DFT results

intermetallic HfNiIr in P6₃/mmc, hexagonal was studied in DFT (r2SCAN), where its energy above the convex hull equals 2 meV per atom, its energy of cohesion equals 6.81 eV/atom, its electronic DOS g(E_F) equals 0.54 per eV per atom, its unrenormalised electronic heat capacity coefficient equals 3.78 mJ/(mol K²), its density ρ equals 16.17 g/cm3 and its spin-orbit-corrected formation energy per atom equals -0.767 eV/atom.

the niobium rhodium boride Nb₂Rh₂B₃ in P6₃/mmc, hexagonal was studied in PET-MAD, harmonic, on a structure that the potential relaxed and DFT didn't, where its upper-to-lower edge frequency ratio of the lowest phonon band gap (machine-learning potential, 1 if no gap) equals 1.77, its vibrational zero-point energy calculated with a machine learning force field equals 66.2 meV per atom and its vibrational contribution to the entropy at T = 298 K (ML potential) equals 147.0 J/(mol K).

Within r²SCAN+rVV10, amorphous Sb35Ge15Se50 (remark: a learned potential made the glass) is found to have a vibrational entropy (300 K) of 5.24 k_B per atom and a zero-point energy of 23.3 meV per atom.

Within PBEsol+DMFT, B19 PtV is found to have a γ_el of 6.516 mJ/(mol K²).